{"compound": "La3Ga4Ge4", "space_group": "P2/m", "method": "r²SCAN", "C46 [GPa]": 12.9}
{"compound": "(001) Ta2NbW3Mo6 surface", "space_group": "Immm", "system": "13.4 Å film", "method": "HSEsol", "remark": "doubtful", "electronic density of states near the Fermi level (within about 0.2 eV) [states/eV per atom]": 0.458}
{"compound": "NiGeS", "space_group": "Pca21", "method": "r²SCAN", "electron DOS effective mass [m_0]": 1.4, "conduction band effective density of states Nc at 300 K [per cm³]": 4.1e+19, "energy separation to the next conduction band [eV]": 0.00, "hole eff. mass [m_0]": 0.54, "density-of-states mass md* for holes [m_0]": 2.0, "effective DOS Nv (T = 300 K) [per cm³]": 6.9e+19}
{"compound": "MgCdS2", "space_group": "Cm", "method": "HSE", "calculated band-gap energy [eV]": 3.1}
{"compound": "Ni2InGa2", "space_group": "P-3m1", "method": "r²SCAN", "C11 [GPa]": 189, "C12 [GPa]": 91.2, "C13 [GPa]": 76.2, "C33 [GPa]": 280, "C44 [GPa]": 48.1, "C14 [GPa]": 4.2}
{"compound": "ZrIrSi", "space_group": "P-62m", "method": "r²SCAN", "electronic density of states N(EF) with SO coupling [per eV per atom]": 0.43, "cohesive energy per atom with spin-orbit coupling (SOC) [eV atom⁻¹]": 6.70}
{"compound": "TiV3N4", "space_group": "Pm-3m", "system": "neutral vacancy on the Ti sublattice, Ti-rich", "method": "r²SCAN", "formation energy without structural relaxation [eV]": 5.06, "change in net magnetisation [μB]": 0.2}
{"compound": "Cu2CdGeTe4", "space_group": "I-4", "system": "-1.5% biaxial strain in the (001) plane", "method": "SevenNet-l3i5 (machine-learned potential)", "atomic volume [Å³ per atom]": 29}